Computed values

Q: What does r2SCAN meta-GGA give for Y2Sc4C3Bi3 (C2/c)?
A: The N(EF) with SOC is 0.33 per eV per atom.